Calculations on Co₂Sb₅Te (space group C2/m, #12) with r2SCAN yield a total magnetic moment of 1.00 μB/formula unit. With r2SCAN+rVV10, we obtain for MnLi₂I₆ (space group R3̄, #148) a total magnetic moment of 3.00 μB/formula unit. Calculations on Sr₈Cr₇O₃₂S (space group P1, #1) with r2SCAN yield a total magnetic moment of 0.00 μB/formula unit. With r2SCAN, we obtain for CoSc₃Sb₂ (space group Pnma, #62) a total magnetic moment of 0.00 μB/formula unit. Calculations on SnScLi (space group P6₃/mmc, #194) with PBE yield a total magnetic moment of 0.00 μB/formula unit. With PBEsol, we obtain for SnFeCu₂S₄ (space group Fmm2, #42) a total magnetic moment of 0.00 μB/formula unit. With r2SCAN, we obtain for NiB₃ (space group P2₁, #4) a total magnetic moment of 0.00 μB/formula unit. Calculations on Ni₂PdPt₃Fe₂ (space group Pmm2, #25) with PBEsol (remark: another spin order may be lower) yield a total magnetic moment of 9.39 μB/formula unit. Calculations on GaCoFeCr (space group F4̄3m, #216) with HISS yield a total magnetic moment of 5.82 μB/formula unit. Calculations on KBa2NbO5 (space group I4/mcm) with r2SCAN yield a total magnetic moment of 0.00 μB/formula unit. Calculations on Cu₂CaH₅ (space group Cmmm, #65) with r2SCAN yield a total magnetic moment of 0.00 μB/formula unit. With r2SCAN+rVV10, we obtain for InIr₂Ta₂Sb (space group P4̄m2, #115) a total magnetic moment of 0.00 μB/formula unit.